Calculated properties

According to r2SCAN, Nb4Fe2N (Fd-3m) has an E_form of -0.47 eV/atom.